Mg1 Mn1 Se2 (P-4m2) by PBE → unit-cell volume (Z = 1) 103.1 Å³
La2 P1 Si1 (Cmcm) by HSE06 → cell volume V (16 atoms) 432.6 Å³
Mn7 N2 Zn1 (P4/mmm) by r2SCAN → cell volume V (10 atoms) 121.4 Å³
Au2 Ga2 Sc1 Y1 (P-3m1) by r2SCAN → volume of the unit cell 117.3 Å³, number of atoms in the cell 6
TaCuGe2 (P4/nmm) by r2SCAN → cell volume V 120.5 Å³, number of atoms in the cell 8
Au1 Ge2 Zr2 (P4/mbm) by PET-OMat-S (machine-learned potential) → unit cell volume 186.9 Å³, number of atoms in the cell 10
Co2 Hf2 In1 Ir2 Zn1 (P-4m2) by PET-OMat-S (machine-learned potential) → volume of the unit cell (8 atoms) 124.8 Å³
NbOsSb (F-43m) by r2SCAN → cell volume (Z = 4) 238.4 Å³
Ga1 Hf1 Mo1 Zr1 (P4mm) by HSE06 → unit cell volume (4 atoms) 74.54 Å³
FeCoSi (P-3m1) by r2SCAN → unit cell volume (6 atoms) 64.08 Å³
Mo2 Ni1 Pt1 (Pmmm) by PBEsol → volume of the conventional unit cell 55.58 Å³, number of atoms in the cell 4
ordered Cr3Ga0.5Al0.5 (Pm-3) by r2SCAN → volume of the conventional unit cell (8 atoms) 115.4 Å³
Al1 N1 (P-6m2) by r2SCAN+D3(BJ) → unit-cell volume (Z = 1) 17.47 Å³, volume per atom 8.736 Å³
HgZn2Te3 (Cc) by r2SCAN+rVV10 → volume of the conventional unit cell (24 atoms) 722.2 Å³
N1 Zr2 (R-3m) by r2SCAN → unit cell volume (hexagonal axes) 147.6 Å³, number of formula units Z 3
Cd1 O6 Pb1 S1 Te1 (Pm) by PBEsol → unit cell volume (10 atoms) 150.4 Å³, volume per atom 15.04 Å³